Simulation summary

Calculations on Mo3Ti8Ge4C9 in R-3m with DFT (PBEsol) yield a total magnetic moment per formula unit of 0.00 μB.